Computed values

## YPd4HgCd (Cmmm)
r2SCAN results
D_calc: 11.14 g/cm^3
cohesive energy: 3.76 eV per atom
density of states at the Fermi level: 0.171 per eV per atom

## Ba3AuSn33 (R3m)
r2SCAN results
D_calc: 5.31 g/cm^3

## WGeAs (C2/m)
r2SCAN results
D_calc: 10.85 g/cm^3
ΔE vs. competing phases: 37 meV per atom
cohesive energy: 4.92 eV per atom
density of states at the Fermi level: 0.18 per eV per atom

## amorphous Fe71B20Ti9
r2SCAN results
remark: a learned potential made the glass
material density: 6.992 g/cm^3
average CN: 12.235
average distance between bonded atoms: 2.502 angstrom
energy of formation from the elements: -0.025 eV per atom

## Gd8CoAl7O24 (P-1)
r2SCAN results
D_calc: 7.56 g/cm^3
ΔE vs. competing phases: 1 meV per atom
cohesive energy: 6.70 eV per atom

## In3B4N6As (R3m)
r2SCAN results
D_calc: 5.819 g/cm^3
average distance from each atom to its closest neighbor: 1.712 angstrom
lattice parameter a: 3.144 angstrom
unit-cell parameter c: 54.68 angstrom
average distance from the In site to the atoms in its nearest-neighbour shell: 2.086 angstrom

## ordered Sn2Te0.5S2.5 (Cm)
rVV10 results
D_calc: 4.876 g/cm^3
average distance from each atom to its closest neighbor: 2.720 angstrom
lattice parameter a: 19.98 angstrom
unit cell dimension b: 4.005 angstrom
unit-cell parameter c: 6.908 angstrom
lattice angle β of the conventional cell: 110.0 degrees

## glassy Si0.6Al0.34Y0.06O1.04N0.51
a learned potential results
mass density ρ_m: 2.927 g/cm^3
total atom concentration: 81.491 atoms/nm³
mean cation coordination number: 4.247

## glassy HfO2–ZrO2–Al2O3 (83.8 mol% HfO2, 11.5 mol% ZrO2, 4.7 mol% Al2O3)
r²SCAN+rVV10 results
remark: a learned potential made the glass
material density: 8.696 g/cm^3
E-modulus: 155.504 GPa
mean cation coordination number: 6.361
average distance between bonded atoms: 2.092 angstrom
energy of formation from the elements: -3.686 eV per atom

## Fe5GaAl2 (I4/mmm)
r2SCAN results
D_calc: 6.67 g/cm^3
cohesive energy: 4.28 eV per atom

## Y3ZrCo8 (R3m)
r2SCAN results
D_calc: 7.67 g/cm^3

## Co2N (Cmmm)
r2SCAN results
D_calc: 7.81 g/cm^3
experiment: Co2N (Pnnm): density 7.66 g/cm³ (X-ray density)